Simulation summary

Ba2BiSb2 (space group P4/mbm) by r2SCAN+rVV10 => cell volume (Z = 2) 363.7 Å³
ordered Al0.8Ga0.2As (space group I-4) by DFT (LDA) => cell volume 447.5 Å³, number of atoms in the cell 20